formula & space group & system & method & result \\
\hline
Cu0.875Ag0.125GaS2 & I-42d & substitutionally disordered alloy & r²SCAN & E_mix 6.1 meV per atom; symmetric Margules parameter W 0.221 eV per shared site; density 4.45 g/cm^3; relative volume deviation from Vegard's law 0.0 % \\
Y10RhAl3 & P6_3/mmc & - & r²SCAN & number of interstitial electrons per formula unit 0.86 \\
HfTiRuCo & P4mm & - & PET-OMat-S (machine-learned potential) & polycrystalline shear modulus in the Voigt-Reuss-Hill approximation 70.74 GPa; Young's modulus E in the Hill approximation 185.9 GPa; elastic stiffness constant C11 293.3 GPa; elastic stiffness constant C12 99.91 GPa; elastic stiffness constant C13 121.2 GPa; elastic stiffness constant C33 233.1 GPa \\
CsK4Cu3F12 & Im-3 & - & r²SCAN & orbital-resolved DOS at EF for Cu 3d (eV⁻¹ per Cu atom) 2.26; orbital-resolved DOS at EF for F 2p (eV⁻¹ per F atom) 0.65 \\